Computed values

* ReSTe [R3m]: PBE+D3(BJ) conventional cell volume (hexagonal axes, 9 atoms) 180.7 Å³
* SnO2 [P63/mmc, hexagonal]: DFT (PBEsol) conventional cell volume (12 atoms) 343.4 Å³
* AgNi2InSb [P3m1, trigonal]: r2SCAN meta-GGA conventional cell volume 85.01 Å³, number of atoms in the cell 5
* CuAu2TaTe4 [P31]: r2SCAN meta-GGA conventional cell volume 704.6 Å³, number of formula units Z 3
* bismuthinite (Bi2S3) [Pnma]: r2SCAN+D3(BJ) conventional cell volume 500.7 Å³, number of formula units Z 4
* rock-salt CdTe [Fm-3m]: DFT (PBEsol) conventional cell volume 216.3 Å³, number of atoms in the cell 8
* Y8Bi2Te3S3 [C2/m]: DFT (PBEsol) conventional cell volume (32 atoms) 829.7 Å³
* K2RuBr6 [I4/mmm, tetragonal]: r2SCAN+rVV10 conventional cell volume (Z = 2) 533.5 Å³